{"formula": "EuCo12B6", "sg": "R-3m", "xc": "PBE+U", "volume of the unit cell (hexagonal axes, 57 atoms) [Å³]": 574.0, "volume per atom [Å³]": 10.07}
{"formula": "Sn3Zn4GeN8", "sg": "No. 1", "xc": "PET-MAD-S 1.6 (machine-learned potential)", "volume of the unit cell [Å³]": 206.8, "number of formula units Z": 1}
{"formula": "Pd2AuAgSr2Si4", "sg": "No. 21", "xc": "r2SCAN", "volume of the unit cell (20 atoms) [Å³]": 383.6}
{"formula": "Si3GeSn2", "sg": "P3m1", "xc": "PET-OMat-S (machine-learned potential)", "volume of the unit cell (Z = 1) [Å³]": 155.5}
{"formula": "CuCaBaGeSi2", "sg": "No. 69", "xc": "r2SCAN", "volume of the unit cell [Å³]": 1121, "number of atoms in the cell": 48, "volume per atom [Å³]": 23.35}
{"formula": "Zn3As2O8", "sg": "No. 64", "xc": "r²SCAN+rVV10", "volume of the unit cell (Z = 4) [Å³]": 560.6}
{"formula": "WRuSn6Bi4Y4O28", "sg": "No. 1", "xc": "r²SCANh", "volume of the unit cell (44 atoms) [Å³]": 574.2}
{"formula": "tantalum nitride (TaN)", "sg": "No. 194", "xc": "PBEsol", "volume of the unit cell (Z = 2) [Å³]": 41.97}
{"formula": "W2MnPd9 intermetallic", "sg": "No. 123", "xc": "HSE06", "volume of the unit cell [Å³]": 179.7, "number of atoms in the cell": 12, "volume per atom [Å³]": 14.97}
{"formula": "thallium palladium fluoride (TlPdF3)", "sg": "No. 221", "xc": "BLYP", "volume of the unit cell [Å³]": 85.38, "number of formula units Z": 1}
{"formula": "Ni3SiGe3", "sg": "Cm", "xc": "r2SCAN", "volume of the unit cell (14 atoms) [Å³]": 194.6}
{"formula": "AlSiCN", "sg": "P3m1", "xc": "HSE06", "volume of the unit cell [Å³]": 41.36, "number of formula units Z": 1, "volume per atom [Å³]": 10.34}